Calculated properties

trigonal K2PtC2 (space group P-3m1), temperature: 300 K / r²SCAN / median speed (heat carriers along the worst direction) 1.3 km/s / median lifetime (heat carriers along the worst direction) 16 ps
monoclinic K2NaSmCl6 (space group P21/c) / r2SCAN+rVV10 / electron density of states mass 11 m_e / effective density of conduction states at 300 K 9.3e+20 per cm³ / distance to the next conduction band 0.00 eV / hole mass 11 m_e / hole density of states mass 11 m_e / effective density of valence states at 300 K 9.2e+20 per cm³